monoclinic W3Ag (P2/m, #10) by PBE => volume of the unit cell 65.77 Å³, number of atoms in the cell 4
tetragonal Sr2RuSnO6 (P4/mbm, #127) by MACE-MPA-0 (machine-learned potential) => volume of the unit cell (Z = 2) 262.7 Å³
orthorhombic Nb2PtAl3 (Cmmm, #65) by HSE06 => volume of the unit cell (12 atoms) 189.8 Å³, volume per atom 15.81 Å³
monoclinic AlInGaBAs4 (Pm, #6) by vdW-DF2 => volume of the unit cell (Z = 1) 192.8 Å³, volume per atom 24.10 Å³
Sc3Co2Ga (P4/mmm) by r²SCAN => volume of the unit cell (Z = 1) 100.5 Å³
monoclinic Ta4CN3 (C2, #5) by r²SCAN => volume of the unit cell 174.7 Å³, number of formula units Z 2
Cu2Hf3F15 (P2/m) by r²SCAN => volume of the unit cell (Z = 1) 354.6 Å³
orthorhombic ordered MgS0.25Se0.75 (Pmm2, #25) by r²SCAN => volume of the unit cell (8 atoms) 202.7 Å³, volume per atom 25.34 Å³